* MgTiCu2 (space group Fm-3m, #225): PBEsol cell volume V (16 atoms) 227.1 Å³
* MnGe2Cl6 (space group C2/m): r²SCAN+U+rVV10 unit cell volume (Z = 2) 421.6 Å³
* NbW (space group Amm2, #38): SevenNet-0 (machine-learned potential) unit-cell volume (16 atoms) 274.3 Å³, volume per atom 17.15 Å³
* Rb2Zn2H4ClF (space group I4/mmm, #139): PBEsol cell volume 301.4 Å³, number of atoms in the cell 20, volume per atom 15.07 Å³
* C15 ZrMo2 (space group Fd-3m): r2SCAN unit cell volume 437.5 Å³, number of atoms in the cell 24, volume per atom 18.23 Å³
* Na6CrO4(O2)2 (space group P31m, #157): r2SCAN cell volume (Z = 1) 190.5 Å³
* Cs2Ca2PAs (space group P4mm, #99): r2SCAN conventional cell volume 216.8 Å³, number of formula units Z 1
* Y6IrCl10 (space group P-1, #2): r²SCAN+rVV10 conventional cell volume 465.3 Å³, number of atoms in the cell 17
* NaGaSn7 (space group R3m, #160): r²SCAN+rVV10 unit cell volume (hexagonal axes, Z = 3) 840.0 Å³, volume per atom 31.11 Å³
* NbWMo4 (space group Cmm2): PET-OMAD-S (machine-learned potential) cell volume (12 atoms) 188.6 Å³
* tetragonal SrHfO3 (space group I4/mcm): r2SCAN unit cell volume 273.6 Å³, number of atoms in the cell 20
* NbW3Si8 (space group Immm, #71): r2SCAN cell volume (24 atoms) 328.5 Å³